NaTl2AgF6 (R3) by r²SCAN => energy above hull 39 meV/atom, cohesive energy 3.35 eV/atom, density 6.40 g/cm³, formation energy with spin-orbit coupling -1.981 eV/atom